First-principles data

1. Cd(OH)Cl in P63mc: r²SCAN+rVV10 and r²SCAN elastic constant (C11) 99.8 GPa, elastic constant (C12) 53.1 GPa, elastic constant (C13) 34.5 GPa, elastic constant (C33) 52.0 GPa, elastic constant (C44) 15.0 GPa
2. alpha-Fe$_{6}$Ga$_{5}$: r²SCAN elastic constant (C44) 76.3 GPa, elastic constant (C55) 65.2 GPa, elastic constant (C66) 66.7 GPa, elastic constant (C15) 7.7 GPa, elastic constant (C25) 2.1 GPa, elastic constant (C35) -8.8 GPa
3. SrTa$_{2}$As$_{2}$O$_{11}$ in Cm, No. 8: PET-MAD-S 1.6 (machine-learned potential) volume 14.6 Å³/atom
4. Ca$_{3}$PtAu in P2$_{1}$/c, No. 14: r²SCAN energy of formation -0.81 eV/atom
5. Sr$_{4}$UN$_{4}$ in C2/m, No. 12: r²SCAN+rVV10 barrier to sliding 2.19 meV/Å², barrier to sliding, at the harder gap if there are two 2.19 meV/Å²
6. RbBa3BiO6 in R-3c: r²SCAN energy above hull 0.0 meV/atom, cohesive energy 4.58 eV/atom, density 6.53 g/cm³, formation energy with spin-orbit coupling -2.165 eV/atom
7. LiTl2SbS4 in I-4: r²SCAN+rVV10 computed band gap 1.92 eV
8. SiBCP in R3m, (01-12) surface: r²SCAN (remark: may be polar) surface energy 2.20 J/m2
9. Cmc21 WP2(111) on Pnma Sb2S3(100): r²SCAN+rVV10 (remark: this method failed a lab check: work of separation) work of separation 0.94 J/m²
10. ordered Rb$_{1.5}$Na$_{0.5}$CO$_{3}$ in P$\bar{3}$m1, No. 164: HSE06 computed band gap 5.13 eV
11. Mg$_{3}$BN$_{3}$ in P4/mmm, No. 123: AK13 (remark: doubtful) hole mass (harmonic mean over directions) 1.167 m_e
12. NiNb$_{2}$Te$_{2}$O$_{10}$ in P$\bar{1}$, No. 2: r²SCAN+U shifted to the HSE06 gap refractive index at 589 nm (at 34° from a) 2.17, refractive index at 589 nm (at 54° from c) 2.29, refractive index at 589 nm (at 42° from b) 2.36
13. Ti3VC2N2 in Cmmm: r²SCAN volume 9.5 Å³/atom
14. Hf$_{2}$ON$_{2}$ in I4/mmm, No. 139, interstitial N: HSE06 (remark: further charges may be stable) transition level above valence band (+3/+1) 0.40 eV, transition level below conduction band (+3/+1) 2.62 eV, transition level above valence band (+1/0) 0.68 eV, transition level below conduction band (+1/0) 2.35 eV, transition level above valence band (0/-1) 1.49 eV, transition level below conduction band (0/-1) 1.53 eV
15. Mn5Si3-type Zr$_{5}$Si$_{3}$: GGA-PBEsol energy of formation -0.89 eV/atom; vs experiment: formation enthalpy = -613 kJ/mol
16. AgAs$_{3}$S$_{5}$ in C2/m, No. 12: r²SCAN mean Bader charge (Ag) 0.48 e, mean Bader charge (As) 0.90 e, mean Bader charge (S) -0.63 e
17. MgMo$_{2}$O$_{5}$ in Cmcm, No. 63: r²SCAN+U and HSE06 electronic permittivity 4.76, ionic permittivity 7.73, refractive index 2.18, birefringence 0.270, reflectance below the gap 0.138, electronic polarisability 13.4 Å³ per formula unit
18. ordered Hf$_{0.5}$Zr$_{0.5}$O$_{2}$ in Pc, No. 7, Sc-for-Hf substitution adjacent to a Ti-for-Hf substitution, an ordered alloy: HSE06 binding energy (positive if they attract) (Sc_Hf(0) + Ti_Hf(0) → Sc_Hf–Ti_Hf(0)) 0.14 eV, binding energy (positive if they attract) (Sc_Hf(-1) + Ti_Hf(0) → Sc_Hf–Ti_Hf(-1)) 0.08 eV, binding energy (positive if they attract) (Sc_Hf(-1) + Ti_Hf(-1) → Sc_Hf–Ti_Hf(-2)) -0.12 eV, binding energy (positive if they attract) (Sc_Hf(-1) + Ti_Hf(-2) → Sc_Hf–Ti_Hf(-3)) -0.26 eV
19. massicot (PbO): r²SCAN mean electronic permittivity 6.20, mean static permittivity 47.4, mean polar phonon 43 meV, mean phonon 27 meV; vs experiment: static permittivity = 25.9 (β-PbO massicot, orthorhombic)
20. MgSb$_{2}$ in Immm, No. 71: r²SCAN+rVV10 mean Bader basin volume (Mg) 7.7 Å³, mean Bader basin volume (Sb) 34.9 Å³
21. Cs$_{2}$Pt(IO$_{3}$)$_{6}$ in R$\bar{3}$, No. 148: r²SCAN gap slope with pressure 26.2 meV/GPa, computed gap slope with log volume -0.68 eV, computed least direct gap slope with log volume -0.70 eV, hydrostatic bulk modulus 26.0 GPa
22. HgReCl$_{6}$ in P$\bar{3}$1c, No. 163: r²SCAN+rVV10 volume 26.4 Å³/atom
23. Ba$_{5}$Y$_{8}$Mn$_{4}$O$_{21}$ in I4/m, No. 87: r²SCAN+U gap slope with pressure -29.2 meV/GPa, computed gap slope with log volume 3.60 eV, computed least direct gap slope with log volume 3.62 eV, log moment slope with log volume 0.05, hydrostatic bulk modulus 123 GPa
24. LaNiAl$_{4}$ in Pmma, No. 51: r²SCAN permittivity at 633 nm (ε1) 1.1, permittivity at 633 nm (ε2) 31